{"formula": "CrVF4", "sg": "C2/m", "xc": "r²SCAN+U", "site magnetic moment (max.) [μ_B]": 3.12, "saturation magnetisation μ_0M_s [T]": 0.00, "E(lowest non-FM order) − E(FM) [meV per magnetic atom]": -1}